Computed values

Within PBEsol, Sn₄CGe₃ [P4̄m2, tetragonal] (remark: metallic, and in good metals electrons carry most of the heat; the lattice part leaves out scattering by electrons, so may be too high) is found to have a lowest optical phonon at the zone centre (negative if imaginary) of 41.43 cm⁻¹, a mean lattice thermal conductivity at 300 K of 13.05 W/(m K), a lattice thermal conductivity across the c axis at 300 K of 14.31 W/(m K), a lattice thermal conductivity along the c axis at 300 K of 10.54 W/(m K) and a mean lattice thermal conductivity at 300 K with a single isotope of each element of 13.92 W/(m K).
Within r²SCAN, the scandium nickel germanide Sc₂Ni₂Ge [Immm, orthorhombic] is found to have a lowest optical phonon at the zone centre (negative if imaginary) of 120.9 cm⁻¹.